First-principles data

At the DFT-PBEsol level, V_{P}⁰ (6-fold site) in Ni₆ScP₄ (space group P-6m2) (33 atoms per supercell) shows a density of electronic states g(E) within roughly 0.4 eV on either side of the Fermi level of 0.537 states/eV per atom.
According to DFT-r2SCAN, La2Ni2Rh (space group Immm) has an unscreened plasma frequency of 3.40 eV, a root-mean-square Fermi velocity of 3.16 ×10⁵ m/s, a ρλ of 14.9 ×10⁻¹⁶ Ω m², a smallest intraband plasma frequency of 2.81 eV, a highest plasma frequency ω_p in any direction of 3.98 eV and a ρλ product along the best axis of 11.7 ×10⁻¹⁶ Ω m².
According to r²SCAN+U+rVV10, Fe₂PbKBr₈ (space group C2/m) has a calculated band gap E_g of 0.07 eV.
At the DFT-r2SCAN level, LaCaGe₂ (space group Amm2) shows an interband ε_2 at 3 eV of 18 and an interband ε_2 at 5 eV of 7.5.
According to DFT-r2SCAN, Pt₆Pd₅Nb (space group Immm) has a C11 of 296 GPa, a C12 of 191 GPa, a C13 of 215 GPa, a C22 of 299 GPa, a C23 of 195 GPa and a C33 of 292 GPa.
At the r²SCAN+rVV10 with HSE06 band edges level, Cdᵢ in ZnCdTe₂ (space group Cm) (in the growth regime where the defect forms most readily) shows a defect formation energy at the valence band maximum (q = +2) of 0.00 eV, a defect formation energy at the valence band maximum (q = +1) of 0.72 eV, a defect formation energy at the valence band maximum (q = 0) of 1.71 eV and a defect formation energy at the valence band maximum (q = -1) of 4.11 eV.
At the SevenNet-0 (machine-learned potential) level, Ti₂GeN (space group R-3m) shows a softest optical mode frequency at q = 0 (negative if unstable) of 98.92 1/cm.
According to HSE06, as a correction to r²SCAN+rVV10, the (001) surface plane of zinc arsenate (Zn₃(AsO₄)₂) (space group P2₁/c) (remark: a learned potential puts a cut that couldn't be used 0.13 J/m² lower) has an E_vac − E_VBM (HSE06) of 8.27 eV and an electron affinity χ of the lowest-energy surface calculated with HSE06 of 3.87 eV.